Simulation summary

Formula, Space group, Functional, ε_misfit on AlN(0001) (best match with symmetry retained) [%], Area of the smallest interface cell matching the AlN(0001) substrate to within 2% [Å²], in-plane strain for the best simple symmetry-conserving match to (0001)-oriented AlN [%], Lattice mismatch strain with the AlN(0001) substrate at the best simple match [%]
C3OsTa4, "P6_3/mmc, no. 194", DFT-r2SCAN, 0.2, 8, 0.2, 0.2